DFT-r2SCAN gives Al<sub>2</sub>BaO<sub>4</sub> (Pnma) a net magnetic moment of 0.00 μB per formula unit. r2SCAN+rVV10 predicts that Na<sub>2</sub>H<sub>2</sub>O (Pmmn) has a total magnetic moment of 0.00 μB/formula unit. DFT-PBE gives IrAgF<sub>7</sub> (Imma) a net magnetic moment of 0.00 μB/formula unit. DFT-r2SCAN predicts that Ir<sub>6</sub>Mn<sub>6</sub>Nb (Cmmm) has a magnetic moment per formula unit of 0.22 μB. DFT-HSE06 gives Al<sub>4</sub>Ga<sub>3</sub>SbAs<sub>6</sub> (R3) a total spin moment of 0.00 μB per formula unit. DFT-r2SCAN gives orthorhombic NiSmO<sub>3</sub> (remark: 4f moments left out) a net moment per formula unit of 1.0 μB. DFT-r2SCAN gives EuIF (P4/nmm) (remark: the magnetic order is undecided) a net moment of 7.00 μB/formula unit. r2SCAN+U predicts that Cr2VO5 (C2/c) has a magnetic moment of 0.00 μB/formula unit. DFT-r2SCAN gives Mg2PdAg (Fm-3m) a total magnetic moment per formula unit of 0.00 μB. DFT-r2SCAN gives Ga<sub>2</sub>InAs<sub>3</sub> (Cc) a total magnetization of 0.00 μB per formula unit. DFT-HSE06 gives NiSr<sub>3</sub>Sb<sub>2</sub>O<sub>9</sub> (P-3m1) (remark: another spin order may be lower) a total magnetic moment of 2.00 μB per formula unit. DFT-PBE predicts that Tm2BeSiO6 (P21/c) (remark: 4f moments left out) has a total spin moment of 0.00 μB per formula unit.